## spinel CoCr2O4
r²SCAN+U results
electron effective mass: 0.98 m_e

## C8H14N6S2Zn (P-1)
r²SCAN+rVV10 results
electron effective mass: 3.80 m_e

## AlInS2 (Pnma)
r²SCAN+rVV10 results
electron effective mass: 0.29 m_e

## Ca3Fe2O12W2 (R3m)
r²SCAN+U results
electron effective mass: 1.60 m_e

## Li9BiSb2 (Immm)
GLLB-SC results
remark: doubtful
electron effective mass: 0.35 m_e

## As3SbSi2Zn2 (C2)
DFT-HSE06 results
electron effective mass: 0.16 m_e

## In2Zn2O5 (P-3m1)
rev-vdW-DF2 results
electron effective mass: 0.18 m_e

## Pb2Cu(AsO4)2 (C2/m)
DFT-r2SCAN results
electron effective mass: 5.50 m_e

## AsInS2 (R3m)
HLE17 results
electron effective mass: 0.52 m_e

## C17H16BrNO (P2_1)
r²SCAN+rVV10 results
electron effective mass: 4.00 m_e

## O6PaRb2Ta (P4mm)
DFT-r2SCAN results
electron effective mass: 25.00 m_e

## HLiO6V2 (C2/c)
DFT-r2SCAN results
electron effective mass: 3.70 m_e

## BiNbO4 (I4_1/amd)
DFT-PBEsol results
electron effective mass: 0.48 m_e

## GaLuO3 (R-3c)
DFT-HSE06 results
electron effective mass: 0.37 m_e

## BaGdO6SbSr (P-1)
DFT-r2SCAN results
electron effective mass: 0.50 m_e

## BeHg4S5 (I-4)
MS1 results
electron effective mass: 0.07 m_e

## Br3IPdRb2 (Amm2)
r²SCAN+rVV10 results
electron effective mass: 0.78 m_e

## C10H10Cl6CoN2 (P-1)
r²SCAN+rVV10 results
electron effective mass: 17.00 m_e

## AsNbO10Ta2 (Cm)
DFT-PBEsol results
electron effective mass: 1.00 m_e

## F6IRb (R-3m)
optB88-vdW results
remark: doubtful
electron effective mass: 3.43 m_e

## CoGeMnTi (F-43m)
DFT-r2SCAN results
electron effective mass: 2.31 m_e

## Zn2InGa3O8 (R-3m)
WC results
electron effective mass: 0.22 m_e

## S2Sb2Se (R3m)
HSE06+D3(BJ) results
electron effective mass: 0.30 m_e

## C7H5BrO2 (P2_1/c)
r²SCAN+rVV10 results
electron effective mass: 8.70 m_e